First-principles data

- HfO<sub>4</sub>Zr in P-4m2: DFT (PBE) unit cell volume (6 atoms) 68.63 Å³
- CoVO4 in Pnc2: DFT (r2SCAN) unit cell volume (Z = 2) 108.6 Å³
- Hf<sub>2</sub>NPd in Cmcm: DFT (r2SCAN) unit cell volume 239.0 Å³, number of atoms in the cell 16, volume per atom 14.94 Å³
- AlBiInP in P-4m2: DFT (PBEsol) unit cell volume 225.9 Å³, number of atoms in the cell 8
- antifluorite Li<sub>2</sub>Se: PET-OMat-S (machine-learned potential) unit cell volume (12 atoms) 215.9 Å³
- AlRh in Cmmm: DFT (r2SCAN) unit cell volume (4 atoms) 52.80 Å³, volume per atom 13.20 Å³
- AsGaInP in P1: BEEF-vdW unit cell volume 639.3 Å³, number of atoms in the cell 24
- Ag<sub>6</sub>Br<sub>12</sub>Pd in R-3: r2SCAN+rVV10 unit cell volume (hexagonal axes) 1493 Å³, number of formula units Z 3, volume per atom 26.20 Å³